Formula & Symmetry & System & Theory & Remark & Result \\
\hline
indium gallium zinc oxide & P2/m & Hf-F pair (Hf_In–F_i), an ordered alloy & HSE06 & Hf_In–F_i(+2) can rearrange into a lower defect; Hf_In–F_i can rearrange into a lower defect & total magnetic moment in charge state +2 0 μ_B \\
monoclinic hafnium(IV) oxide & - & Ba-W pair (Ba_Hf–W_Hf) & HSE06 & the host may rearrange around Ba_Hf–W_Hf(+2) & total magnetic moment in charge state +2 2 μ_B \\
monoclinic zirconium(IV) oxide & P21/c & Si-Ta pair (Si_Zr–Ta_Zr) & HSE06 & - & total magnetic moment in charge state +2 1 μ_B; total magnetic moment in charge state +1 0 μ_B; total magnetic moment in charge state -1 0 μ_B \\
HfZrO4 & Pc & Sr on Hf's site, an ordered alloy & HSE06 & the host may rearrange around Sr_Hf(+1) & total magnetic moment in charge state +1 1 μ_B \\
alpha-aluminum(III) oxide & - & La-H pair (La_Al–H_i) & HSE06 & - & total magnetic moment in charge state +2 1 μ_B; total magnetic moment in charge state +1 0 μ_B; total magnetic moment in charge state -1 0 μ_B \\
zincblende zinc monoselenide & F-43m & N-vacancy pair (N_Se–V_Se) & HSE06 & - & total magnetic moment in charge state +1 0 μ_B; total magnetic moment in charge state -1 0 μ_B \\
hexagonal gallium mononitride & - & S-vacancy pair (S_N–V_N) & HSE06 & - & total magnetic moment in charge state +2 0 μ_B; total magnetic moment in charge state +1 1 μ_B; total magnetic moment in charge state 0 0 μ_B \\
wurtzite aluminium nitride & - & Ca-Li pair (Ca_Al–Li_Al) & HSE06 & the host may rearrange around Ca_Al–Li_Al(+2) & total magnetic moment in charge state +2 3 μ_B \\
rutile germanium(IV) oxide & P42/mnm & Al-Al pair (Al_Ge–Al_Ge) & HSE06 & - & total magnetic moment in charge state 0 2 μ_B; total magnetic moment in charge state -1 1 μ_B; total magnetic moment in charge state -2 0 μ_B \\